Simulation summary

Calculations on the 121Sb Mössbauer spectrum of Cu3SbTe4 (#121) with r²SCAN+rVV10 yield an isomer shift at Sb nuclei (InSb standard) of -2.55 mm/s, a Sb quadrupole coupling constant of 0.14 mm/s, a V_zz(Sb) of -0.32 ×10²¹ V/m² and an EFG asymmetry parameter η at the Sb site of 0.00.
With DFT (r2SCAN), we obtain for intermetallic La3AgIn12 (#123) a CIELAB lightness L* of 89, an a* value of 1, a yellowness (b*) of 2 and a C* (CIELAB color) of 2.
Calculations on Eu3NbO6 (europium niobium oxide) (#14) with DFT (r2SCAN) yield a formation energy relative to the convex hull of 0.0 meV/atom, a cohesive energy (E_coh) of 6.25 eV atom⁻¹ and a mass density of 7.49 g/cm³.
Calculations on Sn3GeTe4 (#160) with G0W0 with spin-orbit coupling yield a computed energy band gap of 0.22 eV.